Computed values

Co$_{2}$CuW in I4/mmm, #139 | DFT (PBEsol) | bulk elastic modulus 279 GPa
Au$_{5}$Cu$_{2}$Ga in I4/mmm, #139 | r2SCAN meta-GGA | bulk elastic modulus 148 GPa